Simulation summary

With r2SCAN+rVV10, we obtain for CaNb2F12 (C2) an isochoric specific heat at 298 K of 0.674 J/(g K).

Calculations on Cu₂NiSnO₄ (P2/m) with r2SCAN+U yield an isochoric specific heat at 298 K of 0.423 J/(g K).

With r2SCAN+rVV10, we obtain for TbH₂Br (R3̄m) an isochoric specific heat at 298 K of 0.247 J/(g K).

With DFT-r2SCAN, we obtain for CsCdAsO4 (P21/m) an isochoric specific heat at 298 K of 0.361 J/(g K).

With r2SCAN+rVV10, we obtain for ordered In₀.₇₅Al₀.₂₅Sb (I4̄2m) an isochoric specific heat at 298 K of 0.222 J/(g K).

With r2SCAN+U, we obtain for Mn₂ZrSnO₆ (R3) an isochoric specific heat at 298 K of 0.476 J/(g K).

With r2SCAN+U, we obtain for Cr2P4O13 (P21/c) an isochoric specific heat at 298 K of 0.669 J/(g K).

Calculations on Cs₂ZrSe₃ (Cmcm) with r2SCAN+rVV10 yield an isochoric specific heat at 298 K of 0.244 J/(g K).

Calculations on YFeF5 (C2/c) with r2SCAN+U yield an isochoric specific heat at 298 K of 0.631 J/(g K).

Calculations on K₂Sn₂Si₂O₇ (P3̄m1) with DFT-r2SCAN yield an isochoric specific heat at 298 K of 0.494 J/(g K).

Calculations on BeCdSn₂As₄ (I4̄2m) with r2SCAN+rVV10 yield an isochoric specific heat at 298 K of 0.276 J/(g K).

With r2SCAN+U, we obtain for MgCrV(PO₄)₂F₂ (P1̄) an isochoric specific heat at 298 K of 0.703 J/(g K).